SrMn2BiO6 (space group I4mm, #107) by r2SCAN+rVV10 -> net moment 7.0 μB/formula unit
Bi5Hf2Ta15Nb2O54 (space group P1, #1) by r2SCANh -> net moment 0.00 μB/formula unit
VNF (space group Cmmm, #65) by optB88-vdW (remark: not the ground state) -> net moment 0.64 μB/formula unit
Ti2Nb3Mo4 (space group P-3m1) by DFT-r2SCAN -> net moment 0.00 μB/formula unit
Ir2CoAl3 (space group P4/mmm, #123) by DFT (LDA) -> net moment 0.00 μB/formula unit
FeOF (space group P4_12_12, #92) by DFT-HSE06 (remark: not the ground state) -> net moment 5.00 μB/formula unit
SmMn2Sn2 (space group I4/mmm, #139) by DFT-PBEsol (remark: another spin order may be lower) -> net moment 5.82 μB/formula unit
V3HfSSe7 (space group Cm, #8) by r2SCAN+rVV10 (remark: another spin order may be lower) -> net moment 3.29 μB/formula unit
IrAsP (space group P2_1/c, #14) by DFT-r2SCAN -> net moment 0.00 μB/formula unit
Ni8Rh3 (space group C2/m, #12) by DFT-r2SCAN -> net moment 9.2 μB/formula unit
ScTiN2 (space group I41/amd) by DFT-PBEsol -> net moment 0.00 μB/formula unit
Dion–Jacobson layered perovskite RbCa2Ta3O10 by DFT-r2SCAN -> net moment 0.00 μB/formula unit
RhCoNi2Ag2 (space group Cm, #8) by HISS (remark: another spin order may be lower) -> net moment 4.66 μB/formula unit
Ra2LaTaO6 (space group C2/m, #12) by r2SCANh -> net moment 0.00 μB/formula unit
DyPd8P2 (space group C2/m) by DFT-r2SCAN (remark: 4f moments left out) -> net moment 0.00 μB/formula unit
Ba3Fe2ZrO9 (space group P-3m1, #164) by r2SCAN+U -> net moment 8.00 μB/formula unit
Mn3Ir (space group Pm-3m, #221) by r2SCAN+SOC -> net moment 12.54 μB/formula unit
In10Si2O19 (space group Pm, #6) by DFT-r2SCAN -> net moment 0.00 μB/formula unit
HgIn2SnP4 (space group I-4, #82) by DFT-PBEsol -> net moment 0.00 μB/formula unit
Ca2OsBiO6 (space group R-3, #148) by PBEsol+SOC (remark: another spin order may be lower) -> net moment 2.53 μB/formula unit
Ta2FeCu (space group P4/mmm) by DFT-PBEsol (remark: another spin order may be lower) -> net moment 0.94 μB/formula unit
RbNaTa2O6 (space group P4/mmm, #123) by DFT-r2SCAN -> net moment 0.00 μB/formula unit
BaTeO3 (space group P2_13, #198) by DFT-PBE -> net moment 0.00 μB/formula unit
LaI3 (space group Cmcm, #63) by r2SCAN+rVV10 -> net moment 0.00 μB/formula unit